Calculated properties

When Cr₂W₃N₅ [P-6m2] is calculated with PBE, the unit cell volume (Z = 1) is 95.88 Å³. We ran r²SCAN+rVV10 on Cu₂BeGeTe₄ [I-42m] and found that its unit cell volume is 405.0 Å³ and its number of formula units Z is 2. When Na₂BaTe₂ [P-3m1] is calculated with r²SCAN, the unit cell volume is 184.1 Å³ and the number of formula units Z is 1. When Ba2TaNbO6 [Fm-3m] is calculated with r²SCAN, the unit cell volume is 553.6 Å³ and the number of formula units Z is 4. We ran vdW-DF2 on Mg₂SnSiN₄ [I-4] and found that its unit cell volume is 206.3 Å³ and its number of formula units Z is 2. When Sn₂Si [Imm2] is calculated with r²SCAN, the unit cell volume is 355.7 Å³ and the number of atoms in the cell is 12. We ran r²SCAN on In₂GaAl₂As₅ [I-4m2] and found that its unit cell volume is 499.4 Å³ and its number of formula units Z is 2. When Li₂AgSb [F-43m] is calculated with r²SCAN, the unit cell volume (Z = 4) is 289.4 Å³. We ran LDA on MAX-phase V₂GaC and found that its unit cell volume is 91.20 Å³, its number of atoms in the cell is 8 and its volume per atom is 11.40 Å³. When gamma-MgAgSb is calculated with LDA, the unit cell volume (12 atoms) is 262.3 Å³. When Ca₅Au₂Cd [I4/mcm] is calculated with r²SCAN+rVV10, the unit cell volume is 922.9 Å³ and the number of atoms in the cell is 32. When L12 TaRh₃ is calculated with r²SCAN, the unit cell volume is 57.68 Å³ and the number of atoms in the cell is 4. When Y₂GeTe₄ [R-3m] is calculated with r²SCAN+D4, the unit cell volume (hexagonal axes, Z = 3) is 687.5 Å³. When CdGeS₂ [I4/mcm] is calculated with PBEsol, the unit cell volume is 399.7 Å³ and the number of formula units Z is 4. We ran r²SCAN+rVV10 on NbWRuNi [P-1] and found that its unit cell volume (Z = 1) is 56.90 Å³. When Ni₇Cu [Fm-3m] is calculated with EAM (force field), the unit cell volume is 352.3 Å³, the number of formula units Z is 4 and the volume per atom is 11.01 Å³. When Ga₂B₄As₃N₃ [P3m1] is calculated with PBEsol, the unit cell volume (Z = 1) is 133.6 Å³. We ran r²SCAN on MnAs₃ [Im-3] and found that its unit cell volume is 662.1 Å³ and its number of formula units Z is 8. When BaPbRhGe₂ [I4mm] is calculated with r²SCAN+rVV10, the unit cell volume (Z = 2) is 234.5 Å³ and the volume per atom is 23.45 Å³. We ran HSE06 on Sc₂Al₄O₉ [P-3c1] and found that its unit cell volume (Z = 2) is 284.7 Å³. When Cu₃AlGa₂O₆ [C2/m] is calculated with PET-OMAD-S (machine-learned potential), the unit cell volume (24 atoms) is 253.8 Å³. When Er₂CdS₄ [Fd-3m] is calculated with r²SCAN, the unit cell volume is 1385 Å³ and the number of formula units Z is 8. We ran r²SCAN on HfOS [P2₁3] and found that its unit cell volume (12 atoms) is 183.4 Å³. We ran r²SCAN on YSc2InN4 [P2/m] and found that its unit cell volume is 100.6 Å³, its number of formula units Z is 1 and its volume per atom is 12.58 Å³.